Simulation summary

With HSE06, we obtain for Sb incorporated on the Si sublattice neighboring As incorporated on the Si sublattice (SbSi–AsSi) in zincblende SiGe [No. 216] (an ordered alloy) a net spin moment at charge +2 of 0 μ_B and a net spin moment at charge +1 of 1 μ_B.
Calculations on Al₄MnCa [No. 51] with r2SCAN yield a local magnetic moment on Mn of 2.50 μ_B.
Calculations on Rh₃FeLi₂O₈ [No. 166] with r2SCAN+U yield a plasma frequency of 0.95 eV, a Fermi velocity vF (rms) of 0.91 ×10⁵ m/s, an electrical resistivity times electron MFP of 53.9 ×10⁻¹⁶ Ω m², a minimum plasma energy ħω_p of 0.67 eV, a Drude plasma energy (maximum over directions) of 1.06 eV and a best-axis ρλ of 43.4 ×10⁻¹⁶ Ω m².
Calculations on Cd₃BeSeTe₃ [No. 8] with PBEsol yield a lowest zone-centre optic mode frequency (negative when imaginary) of 25.83 cm^-1.
With r2SCAN, we obtain for DyVO4 [P4/nbm] a density of 6.60 g cm⁻³ and a ΔE vs. competing phases of 77 meV atom⁻¹.
Calculations on SnInRh₃Se₂ [No. 166] with r2SCAN + SOC (remark: The undoped crystal's own electrons and holes change the coefficient by 10 μV/K or more up to 10²⁰ per cm³ at 300 K, up to 10²¹ at 600 K and up to 10²¹ at 900 K, and the second set's often at heavier doping and lower temperature too. Those values, of which some even have their sign reversed, hang on the overlap, and on giving electrons and holes the same relaxation time. r2SCAN can close a real gap. HSE06 gives these bands no gap) yield a S (undoped, 300 K) of -17 uV/K, a S (undoped, 600 K) of -17 uV/K and a S (undoped, 900 K) of -8 uV/K.
Calculations on Zn incorporated on the Mn sublattice (ZnMn) in GaMnGe [No. 129] (1 in 8) with PBEsol yield a density of states within about 0.4 eV of the Fermi energy of 0.544 states/eV per atom, a degree of spin polarisation around EF of -26.47 %, a net μ_spin per cell of 10.68 μ_B and a highest spin magnetic moment among all atomic sites of 2.129 μ_B.
With r2SCAN, we obtain for the (0 1 1) facet of monocalcium gallate (CaGa₂O₄) [No. 4] a surface formation energy of 1.1 J/m^2.
With r2SCAN+rVV10, we obtain for the Cd₂GeAs₄(001)/Te(101̄0) interface an interfacial work of separation of 0.26 J/m^2, a shortest interatomic distance across the interface of 2.57 Å and an interfacial dipole of 0.03 eV.
Calculations on VHfF₆ [No. 225] with r2SCAN+U yield an elastic constant C11 of 224 GPa, an elastic constant C12 of 12.9 GPa and an elastic constant C44 of 13.5 GPa.
With anisotropic Eliashberg theory in r2SCAN, we obtain for Sc₂AsSe [No. 194] a superconducting transition temperature from anisotropic Eliashberg theory with the r2SCAN functional of 0.0 K.
With r2SCAN+rVV10 with HSE06 band edges, we obtain for the Ba₂PCl(0001)/rhombohedral Al₂O₃(0001) heterojunction a VBO (Ba₂PCl − Al₂O₃) of 4.70 eV and a CBO (Ba₂PCl − Al₂O₃) of -1.68 eV.
With EV93, we obtain for BiSbOSe₂ [No. 36] an electron effective mass of 0.48 m0.
Calculations on MoZnMg₂N₄ [No. 121] with r2SCAN yield an average partial charge on magnesium by Bader partitioning of 1.70 e, an average partial charge on zinc by Bader partitioning of 1.11 e, an average partial charge on molybdenum by Bader partitioning of 2.25 e and an average partial charge on nitrogen by Bader partitioning of -1.69 e.
With AM05, we obtain for Zn₂PdBa [No. 160] a density of states within about 0.4 eV of the Fermi energy of 0.544 states/eV per atom.
With r2SCAN, we obtain for bøgvadite (Al₄SrBa₂Na₂F₂₀) an electric field gradient Vzz at Na of -1.51 ×10²¹ V/m², an electric field gradient asymmetry η at the sodium nucleus of 0.72, an abs(CQ) for Na of 3.81 MHz, a highest-frequency Na NQR line of 2.06 MHz, an electric field gradient Vzz at Ba of 8.18 ×10²¹ V/m² and an electric field gradient asymmetry η at the barium nucleus of 0.49.
Calculations on Sc₈P₃Te₃Se [No. 166] with r2SCAN yield a plasma frequency of 2.25 eV, a Fermi velocity vF (rms) of 3.07 ×10⁵ m/s, an electrical resistivity times electron MFP of 32.8 ×10⁻¹⁶ Ω m², a minimum plasma energy ħω_p of 1.35 eV, a Drude plasma energy (maximum over directions) of 2.59 eV and a best-axis ρλ of 25.6 ×10⁻¹⁶ Ω m².
With PET-MAD-S 1.6 (machine-learned potential), we obtain for AlGaB₂P₄ [No. 156] (remark: without LO-TO splitting) an ω_max(Γ) of 749 cm^-1.
With PBEsol+DMFT at 300 K with a fixed double counting, we obtain for ZrMnFe [Amm2] (double counting: fixed, bands: pbesol, kelvin: 300) a magnetic-ion contribution to the states at the poorer edge of the DMFT gap (0 if there is no gap or a wide band sets it) of 0.00 %.
Calculations on FeV(PO4)2F2 [P-1] with r2SCAN+U yield a vibrational free energy F_vib at T = 50 K of 87 meV atom⁻¹, a vibrational free energy F_vib at T = 100 K of 86 meV atom⁻¹, a vibrational free energy F_vib at T = 200 K of 79 meV atom⁻¹, a vibrational free energy F_vib at T = 298 K of 65 meV atom⁻¹, a vibrational free energy F_vib at T = 600 K of -8 meV atom⁻¹ and a vibrational free energy F_vib at T = 1000 K of -158 meV atom⁻¹.
Calculations on AlCuZr₂ [No. 38] with r2SCAN yield a shortest Cu–Al distance of 2.52 Å, a shortest Zr–Cu distance of 2.84 Å and a shortest Zr–Al distance of 2.86 Å.
Calculations on TmAgSn [P63mc] with r2SCAN yield a maximum phonon energy of 22 meV.
Calculations on MnCe₃K₄Se₈ [No. 166] with r2SCAN+rVV10 yield a V/N of 29 Å3/atom.
With r2SCAN+rVV10, we obtain for Ba₂Sb₂As [No. 71] a Fermi-level density of states g(EF) in the presence of SOC of 0.42 per eV per atom.